At the r²SCAN level, LiHoPtSn (F-43m, #216) shows a mean atoms-in-molecules (AIM) charge on Li of 0.85 e, a mean atoms-in-molecules (AIM) charge on Ho of 1.49 e, a mean atoms-in-molecules (AIM) charge on Pt of -1.93 e and a mean atoms-in-molecules (AIM) charge on Sn of -0.42 e.
At the r²SCAN level, Ba3SrSb2O9 (P-1, #2) shows a mean atoms-in-molecules (AIM) charge on Ba of 1.62 e, a mean atoms-in-molecules (AIM) charge on Sr of 1.61 e, a mean atoms-in-molecules (AIM) charge on Sb of 2.97 e and a mean atoms-in-molecules (AIM) charge on O of -1.38 e.
According to r²SCAN, Sc6In2BO (Fm-3m) has a mean atoms-in-molecules (AIM) charge on Sc of 1.45 e, a mean atoms-in-molecules (AIM) charge on In of -2.30 e, a mean atoms-in-molecules (AIM) charge on B of -2.54 e and a mean atoms-in-molecules (AIM) charge on O of -1.58 e.
At the r²SCAN level, Ca3Mg4Au4 (Immm, #71) shows a mean atoms-in-molecules (AIM) charge on Ca of 1.40 e, a mean atoms-in-molecules (AIM) charge on Mg of 1.43 e and a mean atoms-in-molecules (AIM) charge on Au of -2.48 e.